DFT (r2SCAN) predicts that Ca₄F₂O₇Si₂ [P2₁/c] has a root-mean-square displacement of calcium atoms along a at 298 K of 0.081 Å, a u_rms(Ca) along b at 298 K of 0.081 Å, an rms displacement of Ca along c at 298 K of 0.088 Å, a root-mean-square displacement of silicon atoms along a at 298 K of 0.066 Å, a u_rms(Si) along b at 298 K of 0.070 Å and an rms displacement of Si along c at 298 K of 0.070 Å. r²SCAN+rVV10 gives AsBr₂PSr₄ [P2/m] a root-mean-square displacement of strontium atoms along a at 298 K of 0.104 Å, a u_rms(Sr) along b at 298 K of 0.103 Å, an rms displacement of Sr along c at 298 K of 0.107 Å, a root-mean-square displacement of arsenic atoms along a at 298 K of 0.093 Å, a u_rms(As) along b at 298 K of 0.094 Å and an rms displacement of As along c at 298 K of 0.114 Å. r²SCAN+rVV10 gives Se₃Sr₄Te [P2/c] a root-mean-square displacement of strontium atoms along a at 298 K of 0.101 Å, a u_rms(Sr) along b at 298 K of 0.101 Å, an rms displacement of Sr along c at 298 K of 0.101 Å, a root-mean-square displacement of tellurium atoms along a at 298 K of 0.097 Å, a u_rms(Te) along b at 298 K of 0.096 Å and an rms displacement of Te along c at 298 K of 0.097 Å. DFT (r2SCAN) predicts that AsEuFZn [P4/nmm] has an rms displacement of F along c at 298 K of 0.112 Å and a √⟨u_⊥c²⟩ of F at 298 K of 0.101 Å. DFT (r2SCAN) predicts that PrRhSn [P-62m] has an rms displacement of Pr along c at 298 K of 0.087 Å, a √⟨u_⊥c²⟩ of Pr at 298 K of 0.087 Å, an rms displacement of Rh along c at 298 K of 0.086 Å, a √⟨u_⊥c²⟩ of Rh at 298 K of 0.093 Å, an rms displacement of Sn along c at 298 K of 0.078 Å and a √⟨u_⊥c²⟩ of Sn at 298 K of 0.084 Å. DFT (r2SCAN) predicts that Eu₃GaO₆ [Cmc2₁] has a root-mean-square displacement of oxygen atoms along a at 298 K of 0.087 Å, a u_rms(O) along b at 298 K of 0.082 Å and an rms displacement of O along c at 298 K of 0.079 Å. DFT (r2SCAN) predicts that GeO₆TeZn [P312] has an rms displacement of Zn along c at 298 K of 0.086 Å, a √⟨u_⊥c²⟩ of Zn at 298 K of 0.087 Å, an rms displacement of Ge along c at 298 K of 0.071 Å, a √⟨u_⊥c²⟩ of Ge at 298 K of 0.056 Å, an rms displacement of Te along c at 298 K of 0.063 Å and a √⟨u_⊥c²⟩ of Te at 298 K of 0.052 Å. DFT (r2SCAN) gives CaPtSn [Pnma] a root-mean-square displacement of tin atoms along a at 298 K of 0.094 Å, a u_rms(Sn) along b at 298 K of 0.083 Å and an rms displacement of Sn along c at 298 K of 0.085 Å.